When Fe3Ta2Mo2O12 [P1] (start: HSE06) is calculated with spin-polarised G₀W₀@HSE06 (with PBEsol+U's spin-orbit coupling added), the SOC-corrected G₀W₀ bandgap (HSE06 starting point) is 1.64 eV, the exchange splitting of the conduction band minimum from G0W0 on top of HSE06 including spin-orbit coupling is 0.81 eV and the separation between the CBM and the lowest empty d state in spin-orbit-corrected one-shot GW starting from HSE06 is 0.00 eV. We ran spin-polarised G₀W₀@HSE06 (with r2SCAN+U's spin-orbit coupling added) on ZnFeO2 [Fdd2] (start: HSE06) and found that its SOC-corrected G₀W₀ bandgap (HSE06 starting point) is 1.29 eV, its exchange splitting of the conduction band minimum from G0W0 on top of HSE06 including spin-orbit coupling is 0.00 eV and its separation between the CBM and the lowest empty d state in spin-orbit-corrected one-shot GW starting from HSE06 is 2.97 eV.